Computed values

## Pt10PbGe (Pmmm)
r²SCAN+rVV10 results
density of states within about 0.4 eV of the Fermi level: 0.763 states/eV per atom

## Pt5Te4 (P2_1/c)
r²SCAN results
density: 12.55 g/cm³
energy above competing phases: 4 meV/atom
cohesive energy: 4.50 eV/atom
states at Fermi level: 0.33 per eV per atom

## Y2SnMoO8 (I-4)
CHGNet 0.3.0+D3(BJ) (machine-learned potential) results
volume: 12.7 Å³/atom

## V2NiPd3 (Pmm2)
r²SCAN results
largest spin moment within a sphere: 1.45 μB